First-principles data

MnSnO4 [No. 60]
functional: the learned potential PET-OMATPES, at its own relaxed structure and not DFT's
MLIP formation energy (MLIP-relaxed structures): -1.933 eV/atom
MLIP energy above competing phases (MLIP-relaxed structures): -10 meV per atom